Within rigid-ion Morse (force field), Sn3Si2GeO12 in P2 is found to have a conventional cell volume (Z = 1) of 273.8 Å³.

Within SOGGA, Ra2LaBiO6 (radium lanthanum bismuth oxide) in R-3 is found to have a unit cell volume (hexagonal axes, Z = 3) of 514.7 Å³.

Within SevenNet-l3i5 (machine-learned potential), Sn2Si7C in P1 (remark: doubtful: it relaxed to a cell whose proportions differ from the given one's by over 8%) is found to have a unit cell volume of 202.6 Å³ and a number of formula units Z of 1.

Within r2SCAN, the Cs-In compound CsIn3 in I-4m2 is found to have a volume of the conventional unit cell (Z = 6) of 859.7 Å³ and a volume per atom of 35.82 Å³.

Bi2Te3 in P21/m was studied in optB88-vdW, where its cell volume equals 369.4 Å³, its number of atoms in the cell equals 10 and its volume per atom equals 36.94 Å³.

MgAg7Zn2Sb2 (magnesium silver zinc antimonide) in Cmmm was studied in r2SCAN, where its cell volume equals 451.9 Å³ and its number of atoms in the cell equals 24.

Within r2SCAN+U, CaMnSiO4 in Pnma is found to have a unit cell volume (28 atoms) of 358.4 Å³.

Mn5Si3-type Zr5Si3 was studied in r2SCAN, where its unit cell volume equals 308.6 Å³ and its number of atoms in the cell equals 16.

Within PBEsol, the Sr-Ga compound Sr3Ga in P4/mmm is found to have a volume of the unit cell of 157.5 Å³ and a number of formula units Z of 1.

Zn3NiS5 (zinc nickel sulfide) in Pmn21 was studied in r2SCAN+rVV10, where its unit cell volume equals 1318 Å³ and its number of formula units Z equals 8.

α-cristobalite SiO2 in P41212 was studied in r2SCAN, where its cell volume V equals 172.0 Å³ and its number of formula units Z equals 4.

Within r2SCAN, the W-Mo-Ni compound WMoNi6 in P4/mmm is found to have a unit-cell volume of 92.56 Å³, a number of formula units Z of 1 and a volume per atom of 11.57 Å³.

CuInSnS4 in P4122 was studied in r2SCAN+rVV10, where its unit cell volume equals 572.6 Å³, its number of atoms in the cell equals 28 and its volume per atom equals 20.45 Å³.

Within PET-OMATPES (a learned potential that was trained on r2SCAN), at its own relaxed structure and not DFT's, orthorhombic CaBr2 is found to have a cell volume (6 atoms) of 198.4 Å³ and a volume per atom of 33.07 Å³.

Within HSE06, Zr2Ni2InSb (zirconium nickel indium antimonide) in I-42d is found to have a unit cell volume of 452.3 Å³ and a number of atoms in the cell of 24.

ReIr8 in I4/mmm was studied in r2SCAN, where its volume of the unit cell (18 atoms) equals 256.2 Å³.

Within PBEsol, Ga4PAs3 in Fmm2 is found to have a volume of the conventional unit cell of 703.5 Å³ and a number of formula units Z of 4.

the Nb-Co compound Nb4Co3 in P6/mmm was studied in PBEsol, where its volume of the unit cell (Z = 1) equals 98.95 Å³.

Within HSE06+D3(BJ), AlZn3GaSe6 in R3m is found to have a unit cell volume (hexagonal axes) of 723.1 Å³ and a number of atoms in the cell of 33.

Cu2GaSe2I in Cmc21 was studied in r2SCAN+rVV10, where its cell volume equals 553.9 Å³ and its number of atoms in the cell equals 24.

Au3AgBi2In2 in Fmmm was studied in PET-MAD-S 1.6 (machine-learned potential) (remark: doubtful: it relaxed to a cell whose proportions differ from the given one's by over 8%), where its volume of the unit cell equals 1459 Å³ and its number of atoms in the cell equals 64.

CsAuCaTe2 (cesium gold calcium telluride) in Cmme was studied in optB88-vdW, where its cell volume V equals 785.3 Å³ and its number of formula units Z equals 4.

Within PBE, the Bi-Sn compound BiSn in Fm-3m is found to have a cell volume (8 atoms) of 258.6 Å³.

Within SevenNet-l3i5 (machine-learned potential), KNaZn2F6 in Fm-3m is found to have a unit cell volume (40 atoms) of 548.5 Å³ and a volume per atom of 13.71 Å³.

LaNb3WO12 in Pm was studied in r2SCAN, where its unit-cell volume equals 240.6 Å³ and its number of atoms in the cell equals 17.

Nb3MoC4 (niobium molybdenum carbide) in I4/mmm was studied in MS1, where its unit cell volume equals 175.2 Å³, its number of atoms in the cell equals 16 and its volume per atom equals 10.95 Å³.

the Be-Sc compound Be5Sc in P6/mmm was studied in LDA, where its cell volume equals 59.54 Å³ and its number of formula units Z equals 1.

Within PBE, the Mo-Cu compound MoCu in P4/nmm is found to have a volume of the conventional unit cell (Z = 2) of 56.75 Å³ and a volume per atom of 14.19 Å³.

Fe3NS2 in Imm2 was studied in r2SCAN, where its volume of the conventional unit cell (12 atoms) equals 187.0 Å³ and its volume per atom equals 15.58 Å³.

Fe3SO6 in R3 was studied in LDA, where its unit-cell volume (hexagonal axes, Z = 3) equals 320.0 Å³.

La24Ga7SbO48 in Cm was studied in PBEsol, where its unit-cell volume equals 2498 Å³, its number of atoms in the cell equals 160 and its volume per atom equals 15.61 Å³.

CaRe2O8 (calcium rhenium oxide) in P-3m1 was studied in r2SCAN+D3(BJ), where its conventional cell volume (Z = 1) equals 173.5 Å³.